{"compound": "P63/mmc Ti(10-11) on I-42d MgGeP2(100)", "method": "r²SCAN+rVV10", "remark": "this method failed a lab check: work of separation", "W_sep [J/m²]": 3.56}
{"compound": "Mg2AgZn2", "space_group": "C2/c", "method": "r²SCAN", "avg. Bader charge (Mg) [e]": 1.53, "avg. Bader charge (Ag) [e]": -1.42, "avg. Bader charge (Zn) [e]": -0.82}
{"compound": "Y2Co3Ga", "space_group": "P6_3/mmc", "method": "r²SCAN + SOC", "orbital moment of Y for c-axis magnetisation [Bohr magnetons]": -0.003, "orbital moment of Co for c-axis magnetisation [Bohr magnetons]": 0.078, "Co orbital magnetic moment (spin quantization axis along a) [Bohr magnetons]": 0.080}
{"compound": "HP-clinoenstatite MgSiO3", "method": "r²SCAN", "F_vib including zero-point energy at 50 K [meV per atom]": 93, "F_vib including zero-point energy at 100 K [meV per atom]": 93, "F_vib including zero-point energy at 200 K [meV per atom]": 88, "F_vib including zero-point energy at 298 K [meV per atom]": 78, "F_vib including zero-point energy at 600 K [meV per atom]": 16, "F_vib including zero-point energy at 1000 K [meV per atom]": -118}
{"compound": "Ca2GdMoO6", "space_group": "P2_1/c", "method": "r²SCAN+U", "principal EFG component Vzz at the Ca site [×10²¹ V/m²]": -3.19, "calcium electric field gradient (EFG) asymmetry parameter": 0.70, "magnitude of CQ(Ca) [MHz]": 3.15, "highest ν_NQR(Ca) [MHz]": 0.639, "principal EFG component Vzz at the Gd site [×10²¹ V/m²]": 9.60, "gadolinium electric field gradient (EFG) asymmetry parameter": 0.98}
{"compound": "SrZnOTe", "space_group": "P6_3mc", "method": "PET-OMAD-S (machine-learned potential)", "elastic stiffness coefficient c44 [GPa]": 21.58, "νH": 0.294, "longitudinal wave velocity of the polycrystalline aggregate [km/s]": 3.905, "aggregate shear-wave velocity VS [km/s]": 2.108, "elastic Debye temperature θD [K]": 247.3}
{"compound": "RbPuO(AsO4)", "space_group": "C2/c", "method": "r²SCAN", "electron effective mass mn* (density of states) [m_0]": 9.0, "300 K effective density of conduction-band states NC [cm⁻³]": 6.8e+20, "energy offset of the next same-spin conduction band [eV]": 0.14, "opposite-spin CB edge relative to the overall CB minimum [eV]": 1.38, "hole eff. mass [m_0]": 6.2, "mdh* [m_0]": 9.9}
{"compound": "SrNi2V2O8", "space_group": "I4_1cd", "system": "calculated at 600 K", "method": "r²SCAN+U", "κ_lat (a axis) [W/mK]": 1.3, "lattice contribution to the b-axis thermal conductivity [W/mK]": 1.3, "lattice thermal conductivity along [001] [W/mK]": 1.7}
{"compound": "Ca2VO4Cl", "space_group": "Pbcm", "system": "calculated at 600 K", "method": "r²SCAN", "upper cut-off frequency enclosing 50% of the integrated spectral thermal conductivity κ(ω) [1/cm]": 77, "upper cut-off frequency enclosing 90% of the integrated spectral thermal conductivity κ(ω) [1/cm]": 409}
{"compound": "VRuGe", "space_group": "P-3m1", "method": "r²SCAN", "interband imaginary permittivity ε″ at 0.5 eV": 38, "interband imaginary permittivity ε″ at 0.75 eV": 28, "interband imaginary permittivity ε″ at 1 eV": 27, "interband imaginary permittivity ε″ at 1.25 eV": 28, "interband imaginary permittivity ε″ at 1.5 eV": 26, "interband imaginary permittivity ε″ at 2 eV": 25}
{"compound": "Sc5SiO5", "space_group": "C2/m", "system": "(20-1) surface, terminated by half a layer of Sc over O and, on the other side, terminated by half a layer of Sc over Sc2O3", "method": "r²SCAN", "average of the principal surface stresses (mean of both faces, tension positive) [N/m]": 1.3}
{"compound": "Fe13Ge3", "space_group": "Pm-3m", "system": "calculated at 600 K", "method": "r²SCAN", "cubic anharmonic force as a percentage of the harmonic force at classical thermal displacements": 21, "percentage share of four-phonon interactions in the scattering of heat-conducting phonons": 10}
{"compound": "EuOI", "space_group": "P4/nmm", "method": "r²SCAN+rVV10", "magnitude of CQ(I) [MHz]": 163, "highest ν_NQR(I) [MHz]": 48.8}
{"compound": "MgScRhO4", "space_group": "Imma", "system": "at 600 K", "method": "r²SCAN", "κ_lat (a axis) [W/mK]": 15, "lattice contribution to the b-axis thermal conductivity [W/mK]": 18, "lattice thermal conductivity along [001] [W/mK]": 14}
{"compound": "Fm-3m K2PdCl6(111) on Fd-3m Si(111)", "method": "r²SCAN+rVV10", "smallest cross-interface atomic separation [angstrom]": 2.13}
{"compound": "ThAu2In", "space_group": "Fm-3m", "system": "(111) surface, terminated by half a layer of In over Au", "method": "r²SCAN", "surface formation energy [J/m²]": 1.05}